Computed values

r2SCAN+rVV10 predicts that Ca2ThI6 (space group P3m1) (remark: the crystal is unstable) has a ΔE_rxn for decomposition yielding solid iodine of 1.70 eV per I atom. r2SCAN+rVV10 gives Cs2PdI6 (space group I4/mmm) (remark: the crystal is unstable) a ΔE_rxn for decomposition yielding solid iodine of 0.16 eV per I atom.